Simulation summary

Task: estimate the r2SCAN result for V$_{4}$RuGa (P4/mmm).
Answer: E above hull 74 meV per atom, crystal binding energy relative to isolated atoms 4.92 eV per atom, electronic density of states at the Fermi level N(E$_{F}$) 0.42 per eV per atom, bare electronic specific heat coefficient γ 5.94 mJ/(mol K²) and ρ 7.60 g/cm3

Task: estimate the r2SCAN result for ScMgAu$_{2}$Si$_{2}$ (P$\bar{6}$m2).
Answer: E above hull 0.0 meV per atom, crystal binding energy relative to isolated atoms 4.27 eV per atom, electronic density of states at the Fermi level N(E$_{F}$) 0.30 per eV per atom, bare electronic specific heat coefficient γ 4.26 mJ/(mol K²), ρ 8.22 g/cm3 and formation energy with SOC -0.643 eV per atom

Q: What does r2SCAN give for Ca$_{2}$Pt$_{5}$Si$_{2}$ (P4/mmm)?
A: The E above hull is 77 meV per atom, the crystal binding energy relative to isolated atoms is 5.62 eV per atom, the electronic density of states at the Fermi level N(E$_{F}$) is 0.33 per eV per atom, the bare electronic specific heat coefficient γ is 7.02 mJ/(mol K²), the ρ is 12 g/cm3 and the formation energy with SOC is -0.932 eV per atom.

Q: What does r2SCAN give for V4Mn3Fe (Pmmm)?
A: The E above hull is 5 meV per atom, the crystal binding energy relative to isolated atoms is 4.32 eV per atom, the electronic density of states at the Fermi level N(E$_{F}$) is 0.58 per eV per atom, the bare electronic specific heat coefficient γ is 10.88 mJ/(mol K²) and the ρ is 6.63 g/cm3.

Q: What does r²SCAN+rVV10 give for La$_{6}$AsSe$_{2}$S$_{3}$ (C2/m)?
A: The E above hull is 9 meV per atom, the crystal binding energy relative to isolated atoms is 5.90 eV per atom, the electronic density of states at the Fermi level N(E$_{F}$) is 0.49 per eV per atom, the bare electronic specific heat coefficient γ is 13.8 mJ/(mol K²) and the ρ is 5.99 g/cm3.

Q: What does r2SCAN give for Sc$_{4}$Pd$_{15}$Sn (P4/mmm)?
A: The E above hull is 0.0 meV per atom, the crystal binding energy relative to isolated atoms is 4.84 eV per atom, the electronic density of states at the Fermi level N(E$_{F}$) is 0.48 per eV per atom, the bare electronic specific heat coefficient γ is 22.8 mJ/(mol K²), the ρ is 9.98 g/cm3 and the formation energy with SOC is -0.790 eV per atom.

Task: estimate the r2SCAN result for TaVIr$_{2}$ (P4/mmm).
Answer: E above hull 36 meV per atom, crystal binding energy relative to isolated atoms 7.34 eV per atom, electronic density of states at the Fermi level N(E$_{F}$) 0.49 per eV per atom, bare electronic specific heat coefficient γ 4.56 mJ/(mol K²), ρ 17.33 g/cm3 and formation energy with SOC -0.624 eV per atom

Q: What does r2SCAN give for ZnGa$_{5}$Al (P4/mmm)?
A: The E above hull is 118 meV per atom, the crystal binding energy relative to isolated atoms is 2.63 eV per atom, the electronic density of states at the Fermi level N(E$_{F}$) is 0.35 per eV per atom, the bare electronic specific heat coefficient γ is 5.74 mJ/(mol K²) and the ρ is 5.93 g/cm3.

Q: What does r²SCAN+rVV10 give for Sr3Mg2As4 (C2/m)?
A: The E above hull is 41 meV per atom, the crystal binding energy relative to isolated atoms is 3.59 eV per atom, the electronic density of states at the Fermi level N(E$_{F}$) is 0.08 per eV per atom, the bare electronic specific heat coefficient γ is 1.71 mJ/(mol K²) and the ρ is 4.30 g/cm3.

Task: estimate the r2SCAN result for La$_{3}$IrPd (P$\bar{1}$).
Answer: E above hull 56 meV per atom, crystal binding energy relative to isolated atoms 5.30 eV per atom, electronic density of states at the Fermi level N(E$_{F}$) 0.90 per eV per atom, bare electronic specific heat coefficient γ 10.55 mJ/(mol K²), ρ 8.10 g/cm3 and formation energy with SOC -0.680 eV per atom

Task: estimate the r2SCAN result for TiTaB4 (I-4m2).
Answer: E above hull 23 meV per atom, crystal binding energy relative to isolated atoms 7.15 eV per atom, electronic density of states at the Fermi level N(E$_{F}$) 0.21 per eV per atom, bare electronic specific heat coefficient γ 3.06 mJ/(mol K²), ρ 8.57 g/cm3 and formation energy with SOC -0.916 eV per atom

Task: estimate the r2SCAN result for Y$_{2}$NiPd$_{3}$Al$_{4}$ (P$\bar{4}$m2).
Answer: E above hull 69 meV per atom, crystal binding energy relative to isolated atoms 4.76 eV per atom, electronic density of states at the Fermi level N(E$_{F}$) 0.67 per eV per atom, bare electronic specific heat coefficient γ 15.7 mJ/(mol K²) and ρ 6.14 g/cm3